DFT results

[DFT (r2SCAN)] Y₆MnSn₂S₁₄ (P3): occupation n_3p per S atom = 4.8, occupied S 3p band center relative to the valence band maximum = -2.73 eV